[r2SCAN+rVV10] Cd2KSb3Sr2 (space group No. 62): distance to the next valence band = 0.00 eV